Simulation summary

compound & symmetry & theory & result \\
\hline
Fr₄NpF₁₀ & I4/m & r2SCAN+U & site moments (Np) 1.01 μB \\
YCuAg & C2/m & r2SCAN & interband ε2 (3 eV) 8.5; interband ε2 (5 eV) 4.6 \\
Cs₂LiMoCl₆ & R3̄m & r2SCAN+U+rVV10 & magnetic moment 0.00 μB/atom \\
Pb₂Cu(BO₃)₂ & P2₁/c & r2SCAN+U & magnetisation 0.083 T \\